Q: What does DFT (r2SCAN) give for the (10-10) surface of LaCuIn [P-62m] (19.3 Å film)?
A: The mean NN distance is 2.909 Å, the film thickness t from the outermost nuclear positions is 18.27 Å and the minimum distance between any two atoms is 2.781 Å.

Task: estimate the DFT (r2SCAN) result for Ti2MnIr2PdAl2 [#115] (+2.4% biaxial strain in the (001) plane, other dimensions held).
Answer: mean NN distance 2.641 Å, shortest Al–neighbor distance in the first coordination shell 2.649 Å and first-shell Al bond distance (max.) 3.200 Å

Task: estimate the DFT (PBEsol) result for a (100) film of InBiS2 (about 12 Å thick (on the ordered crystal's own axes), with Se for the outermost S).
Answer: mean NN distance 2.620 Å, thickness d from the bottommost to the topmost atom 11.30 Å and distance from a substituted site to the nearest host atom in the film 2.649 Å

Task: estimate the DFT (PBEsol) result for the (10-10) surface of NaClF2 [R-3m] (7.5 Å film).
Answer: mean NN distance 1.940 Å, film thickness t from the outermost nuclear positions 7.678 Å and minimum distance between any two atoms 1.762 Å

Q: What does DFT (r2SCAN) give for Al2GaP2As (010) [#44] (5.9 Å film)?
A: The mean NN distance is 2.361 Å, the film thickness t from the outermost nuclear positions is 4.488 Å and the minimum distance between any two atoms is 2.322 Å.

Q: What does DFT (r2SCAN) give for Pd4In3 [#148] (+2.25% uniaxial strain along [1-100], other dimensions held)?
A: The mean NN distance is 2.742 Å, the shortest Pd–neighbor distance in the first coordination shell is 2.724 Å and the first-shell Pd bond distance (max.) is 3.649 Å.

Task: estimate the DFT (PBEsol) result for InGaSSe (100) [#31] (7.8 Å film).
Answer: mean NN distance 2.452 Å, film thickness t from the outermost nuclear positions 8.750 Å and minimum distance between any two atoms 2.289 Å

Task: estimate the DFT (r2SCAN) result for Ga4Al2BAs7 [#160] (on the lattice of Ga4Al2BP7).
Answer: mean NN distance 2.284 Å and mean radius of the first coordination shell around the arsenic site 2.316 Å

Task: estimate the DFT (r2SCAN) result for ZrVB4 [#71] (on the lattice of TaVB4).
Answer: mean NN distance 1.947 Å and ⟨d_NN⟩ (Zr site, 12-fold coordination) 2.379 Å

Task: estimate the DFT (r2SCAN) result for SrRuNiSi2 (100) [#119] (4.0 Å film).
Answer: mean NN distance 2.407 Å, film thickness t from the outermost nuclear positions 2.260 Å and minimum distance between any two atoms 2.208 Å

Q: What does DFT (r2SCAN) give for Cr2B3 [#63] (+3.6% shear strain between [100] and [001])?
A: The mean NN distance is 1.899 Å, the shortest B–neighbor distance in the first coordination shell is 1.700 Å and the first-shell B bond distance (max.) is 1.762 Å.

Task: estimate the hybrid DFT (HSE06) result for InVO4 [Cmcm] (+3% biaxial strain in the (001) plane, other dimensions held).
Answer: mean NN distance 1.780 Å, shortest In–neighbor distance in the first coordination shell 2.162 Å and first-shell In bond distance (max.) 2.223 Å

Task: estimate the DFT (PBEsol) result for a (100)-oriented slab of chromium monoboride (CrB) (about 9 Å thick, with Mo for the outermost Cr).
Answer: mean NN distance 1.947 Å, thickness d from the bottommost to the topmost atom 7.404 Å and distance from a substituted site to the nearest host atom in the film 2.186 Å

Q: What does hybrid DFT (HSE06) give for K2HgSnSe4 (100) [#121] (12.0 Å film)?
A: The mean NN distance is 2.779 Å, the film thickness t from the outermost nuclear positions is 10.99 Å and the minimum distance between any two atoms is 2.543 Å.

Task: estimate the DFT (r2SCAN) result for LaZn3 [#194] (on the lattice of LaAl3).
Answer: mean NN distance 2.871 Å and ⟨d_NN⟩ (Zn site, 6-fold coordination) 2.776 Å

Q: What does DFT (r2SCAN) give for Cd4LaY [#216] (on the lattice of Mg4LaY)?
A: The mean NN distance is 3.239 Å and the ⟨d_NN⟩ (Cd site, 6-fold coordination) is 3.065 Å.

Task: estimate the DFT (r2SCAN) result for Pt2NiZn (100) [#139] (5.8 Å film).
Answer: mean NN distance 2.604 Å, film thickness t from the outermost nuclear positions 4.123 Å and minimum distance between any two atoms 2.572 Å

Task: estimate the DFT (PBEsol) result for a (001) film of Ir2RhAl8 (about 11 Å thick (on the ordered crystal's own axes), with Pt for the outermost Al).
Answer: mean NN distance 2.459 Å, thickness d from the bottommost to the topmost atom 9.810 Å and distance from a substituted site to the nearest host atom in the film 2.494 Å

Q: What does hybrid DFT (HSE06) give for KCl2 (010) [#12] (10.8 Å film)?
A: The mean NN distance is 2.612 Å, the film thickness t from the outermost nuclear positions is 8.753 Å and the minimum distance between any two atoms is 2.016 Å.

Task: estimate the DFT (r2SCAN) result for anti-CdCl2-type diyttrium carbide (+1.12% shear strain between [11-20] and [0001]).
Answer: mean NN distance 2.485 Å, shortest C–neighbor distance in the first coordination shell 2.485 Å and first-shell C bond distance (max.) 2.489 Å

Task: estimate the DFT (r2SCAN) result for YNaSn2S4 [#10] (on the lattice of YAgSn2S4).
Answer: mean NN distance 2.796 Å and ⟨d_NN⟩ (Na site, 6-fold coordination) 2.839 Å

Q: What does HSE06+D3 give for 2H-tungsten diselenide (+6.75% shear strain between [1-100] and [11-20])?
A: The mean NN distance is 2.489 Å, the shortest W–neighbor distance in the first coordination shell is 2.489 Å and the first-shell W bond distance (max.) is 2.541 Å.

Task: estimate the DFT (r2SCAN) result for TiNbRu2 [#123] (+3.6% shear strain between [100] and [001]).
Answer: mean NN distance 2.652 Å, shortest Ru–neighbor distance in the first coordination shell 2.652 Å and first-shell Ru bond distance (max.) 2.743 Å

Task: estimate the DFT (r2SCAN) result for NiCuAl2 (110) [#225] (10.3 Å film).
Answer: mean NN distance 2.476 Å, film thickness t from the outermost nuclear positions 8.363 Å and minimum distance between any two atoms 2.412 Å